Calculated properties

- GeAs4Se8 (space group F-43m): r2SCAN+rVV10 cell volume V (52 atoms) 1322 Å³, volume per atom 25.42 Å³
- orthorhombic YMoO3 (space group Pnma, orthorhombic): r2SCAN+U cell volume V 247.4 Å³, number of atoms in the cell 20, volume per atom 12.37 Å³
- monoclinic Rb2Na2Pb4SbAs3 (space group Cm, monoclinic): DFT (PBEsol) cell volume V 776.6 Å³, number of formula units Z 2
- rhombohedral ScInGaCrO6 (space group R3, rhombohedral): DFT (PBEsol) cell volume V (hexagonal axes, Z = 3) 325.1 Å³, volume per atom 10.84 Å³
- tetragonal Cs2ZnSi2As4 (space group P42/mcm, tetragonal): r2SCAN+rVV10 cell volume V 473.9 Å³, number of formula units Z 2
- tetragonal InAsS4 (space group I-4, tetragonal): r2SCAN+rVV10 cell volume V 303.5 Å³, number of formula units Z 2
- orthorhombic Cu2CdSiSe2Te2 (space group Fmm2, orthorhombic): DFT (r2SCAN) cell volume V 804.7 Å³, number of atoms in the cell 32, volume per atom 25.15 Å³
- monoclinic CaHf3S6 (space group C2/m, monoclinic): DFT (PBEsol) cell volume V 434.8 Å³, number of atoms in the cell 20